Simulation summary

r²SCAN predicts that O4 Sb1 V1 (C2/c) has a mass density of 4.94 g cm⁻³ and a cohesion energy of 5.11 eV per atom. Experiment gives O4 Sb1 V1 (P42/mnm) a density of 5980 kg/m³, or 5.98 g/cm³.